Calculated properties

With r²SCAN+rVV10, we obtain for TaSe$_{2}$ [Pm, No. 6] a M$_{tot}$ of 0.00 μB per formula unit.
Calculations on TiFePt$_{2}$ [Fmmm, No. 69] with PBEsol (remark: another spin order may be lower) yield a magnetic moment of 2.41 μB/formula unit.
Calculations on CuCd$_{2}$ZnO$_{4}$ [Amm2, No. 38] with r²SCAN+D4 (remark: another spin order may be lower) yield a net moment of 1.02 μB/formula unit.
Calculations on MnAlBO$_{5}$ [Pnnm, No. 58] with r²SCAN+U yield a magnetic moment of 0.00 μB/formula unit.
With r2SCAN, we obtain for HfNi$_{12}$Zn$_{3}$ [Im$\bar{3}$m, No. 229] a magnetic moment of 4.24 μB per formula unit.
With r2SCAN, we obtain for NiSnP [P2$_{1}$/c, No. 14] a M$_{tot}$ of 0.00 μB per formula unit.
Calculations on Al2Mn2YC [P4/mmm] with AM05 (remark: other calculations of this phase find no net moment) yield a magnetic moment per formula unit of 1.76 μB.
With r2SCAN, we obtain for zavaritskite (BiOF) [P4/nmm] a total magnetic moment per formula unit of 0.00 μB.